Crystal & Space group & System & Functional & Remark & Result \\
\hline
ScW$_2$C$_3$ & P6$_3$/mmc, no. 194 & wavelength: 633, thickness: 10 & PBEsol, from the optical spectrum & - & intraband plasma energy ħω_p 4.28 eV \\
Ta$_4$ZnC$_3$ & P6$_3$/mmc, no. 194 & - & r²SCAN & - & Ta 5d partial density of states at the Fermi level per eV per Ta atom 0.13; Zn 3d partial density of states at the Fermi level per eV per Zn atom 0.005; C 2p partial density of states at the Fermi level per eV per C atom 0.015 \\
NiPdSi & P4/nmm, no. 129 & - & MACE-MPA-0 (machine-learned potential) & - & ΔE$_f$ -0.5 eV atom⁻¹ \\
LaCu$_2$InO$_4$ & P$\bar{3}$m1, no. 164 & (0001) plane strained biaxially by -3% & GGA-PBEsol & - & strain energy 13.79 meV atom⁻¹; average in-plane stress (tensile positive) -4.755 GPa \\
Mg$_3$CuSn & Pmma, no. 51 & - & r²SCAN & - & single-crystal elastic constant C11 84.2 GPa; single-crystal elastic constant C12 29.8 GPa; single-crystal elastic constant C13 30.1 GPa; single-crystal elastic constant C22 107 GPa; single-crystal elastic constant C23 36.5 GPa; single-crystal elastic constant C33 78.0 GPa \\
Ca$_4$Sn$_2$N & I4$_1$/amd, no. 141 & - & r²SCAN & - & avg. Bader charge (Ca) 1.33 e; avg. Bader charge (Sn) -1.64 e; avg. Bader charge (N) -2.05 e \\
SrHf$_2$ZrN$_4$ & R$\bar{3}$m, no. 166 & - & r²SCAN & - & ΔE$_f$ -1.8 eV atom⁻¹ \\
Cu6GaGe & Pmm2 & - & r²SCAN & - & Ge NQCC (absolute value) 9.30 MHz; highest pure quadrupole resonance frequency of germanium 1.52 MHz \\
Ba$_2$La$_2$O$_2$Se$_3$ & C2/m, no. 12 & - & DSH+SOC & - & calculated energy gap 3.2 eV \\
C4H12Cl4FeP & P63mc & - & r2SCAN+rVV10 & - & atomic volume 13 Å³ per atom \\
Pm-3m YB6(110) on Ima2 Sr2In2O5(100) & - & - & r2SCAN+rVV10 with HSE06 band edges & this method failed a lab check: a barrier's change between two metals on one substrate & Schottky barrier height for electrons 0.82 eV; Schottky barrier height for holes 1.48 eV \\
TlBiTe$_2$ & R$\bar{3}$m, no. 166 & holes & r2SCAN with spin–orbit coupling & The undoped crystal's own electrons and holes change the coefficient by 10 μV/K or more up to 10¹⁹ per cm³ at 300 K, up to 10¹⁹ at 600 K and up to 10²⁰ at 900 K, and the second set's often at heavier doping and lower temperature too. Those values, of which some even have their sign reversed, hang on the gap, and on giving electrons and holes the same relaxation time. r2SCAN usually makes a gap too narrow. HSE06 gives these bands a gap of 0.05 eV & largest ratio of power factor to scattering time at room temperature 14 ×10¹⁰ W/(m K² s); largest ratio of power factor to scattering time at 600 K 50 ×10¹⁰ W/(m K² s); largest ratio of power factor to scattering time at 900 K 93 ×10¹⁰ W/(m K² s) \\